First-principles data

[DFT-r2SCAN] rhombohedral Rh4BiP3S4 (R3): cell volume V (hexagonal axes) = 589.7 Å³, number of atoms in the cell = 36
[DFT-HSE06] monoclinic In8Ga16AsN23 (Pm): cell volume V = 620.6 Å³, number of formula units Z = 1
[DFT-r2SCAN] tetragonal Au-In-Pb compound AuInPb (P42/mmc): cell volume V = 157.3 Å³, number of formula units Z = 2
[PET-OMat-S+D3(BJ) (machine-learned potential)] monoclinic barium thallium indium antimonide Ba2TlInSb2 (Cm): cell volume V (24 atoms) = 904.4 Å³
[DFT-PBEsol] tetragonal La-Pd-Cu-In compound La2Pd3CuIn4 (P-4m2): cell volume V = 220.5 Å³, number of formula units Z = 1, volume per atom = 22.05 Å³
[DFT-PBEsol] hexagonal Mn-Co compound MnCo (P-6m2): cell volume V (2 atoms) = 20.01 Å³
[PET-OMAD-S+D3(BJ) (machine-learned potential)] orthorhombic TlOBr (Pmmn): cell volume V = 130.7 Å³, number of atoms in the cell = 6
[DFT-r2SCAN] tetragonal CsK2BN2 (I4/mmm): cell volume V = 253.1 Å³, number of formula units Z = 2, volume per atom = 21.09 Å³